First-principles data

orthorhombic Ni₃ScB₂ (Imma, orthorhombic), neutral Ni antisite on the Sc site (Ni_Sc), periodic cell with 36 atoms by SOGGA11 → density of states within about 0.4 eV of the Fermi level 0.494 states/eV per atom
orthorhombic Sn₂Hf (Cmcm, orthorhombic) by DFT-r2SCAN → lattice constant a 4.130 Å, lattice constant b 15.71 Å, lattice constant c 4.201 Å, density 10.14 g/cm³, mean distance to the nearest neighbour 2.970 Å, shortest distance from Sn to its first shell of neighbours 2.946 Å
hexagonal Co₃Nb₂Ge (P6₃/mmc, hexagonal) by r2SCAN + spin-orbit coupling → orbital moments (spins along c, Nb) -0.010 μB, orbital moments (spins along c, Co) 0.068 μB, orbital moments (spins along a, Co) 0.084 μB
SrTi(AsO4)2 (P-3) by DFT-HSE06 → computed band gap 4.31 eV
tetragonal Ga₂BiSe₄ (P4/nnc, tetragonal) by DFT-HSE06 → electronic permittivity 7.81, refractive index 2.79, birefringence 0.063, reflectance below the gap 0.224, electronic polarisability 31.2 Å³ per formula unit
tetragonal Al₂Zr₃ (P4/mbm, tetragonal) by DFT-r2SCAN → mean interband ε2 from 800 to 2500 nm 23
cubic PtSiS (P2₁3, cubic), temperature: 300 by r2SCAN+rVV10 → lattice thermal conductivity along c at 300 K by the Boltzmann equation in r2SCAN 45.04 W/(m K)
CaMg2As2 (P-3m1), electrons by HSE06 + spin-orbit coupling → Seebeck coefficient at 600 K (doping 1e+18 per cm³) -633 μV/K, Seebeck coefficient at 600 K (doping 1e+19 per cm³) -435 μV/K, Seebeck coefficient at 600 K (doping 1e+20 per cm³) -240 μV/K, Seebeck coefficient at 600 K (doping 1e+21 per cm³) -76 μV/K
monoclinic Zn₆Hg₂SeSTe₆ (Cm, monoclinic) by PBEsol0 → computed smallest direct gap 1.495 eV
trigonal Al₂SrC₂ (P3̄m1, trigonal), (0001) biaxial strain, ε = +1% by DFT-r2SCAN → lowest optical phonon at the zone centre (negative if imaginary) 145.1 cm⁻¹, mean lattice thermal conductivity at 300 K 19.04 W/(m K), lattice thermal conductivity across the c axis at 300 K 21.92 W/(m K), lattice thermal conductivity along the c axis at 300 K 13.29 W/(m K), mean lattice thermal conductivity at 300 K with a single isotope of each element 19.22 W/(m K)
wollastonite-2M (CaSiO₃), Ca vacancy (V_Ca), 4e Wyckoff site, (x, y, z) = (0.03, 0.12, 0.25) by r2SCAN with HSE06 band edges → emission width at 300 K (electron capture at charge -1) 0.84 eV
CsTl2Bi (Pmmn) by r2SCAN+rVV10 → field gradient Vzz (Cs) 2.33 ×10²¹ V/m², field gradient's asymmetry (Cs) 0.42, quadrupole coupling size (Cs) 0.193 MHz, highest NQR line (Cs) 0.041 MHz, field gradient Vzz (Tl) -11.2 ×10²¹ V/m², field gradient's asymmetry (Tl) 0.42
monoclinic Ga₂Cu₂Te₃S (C2, monoclinic), (111̄) surface plane, outermost layer CuGaTeS, subsurface Cu, from the bulk band edges by DFT-HSE06 → surface electron affinity 3.80 eV
tetragonal TiYSb (I4/mmm, tetragonal) by DFT-r2SCAN → largest spin moment within a sphere 1.31 μB, best other order less best altermagnet -135 meV per magnetic atom
trigonal Cu₄Co₃Nb₃ (P3m1, trigonal) by DFT-PBEsol → computed band gap 0.00 eV
Ti2Co3Ir2Pt (C2/m) by DFT-r2SCAN → density of states within about 0.4 eV of the Fermi level 0.860 states/eV per atom, shear modulus (Hill average) 158.7 GPa, Young's modulus (Hill average) 397.5 GPa, energy of mixing from Ti2Co3Ir3 and Ti2Co3Pt3 in the R-3m structure 24.36 meV/atom, Poisson's ratio (Hill average) 0.252, longitudinal speed of sound in a polycrystal 5.939 km/s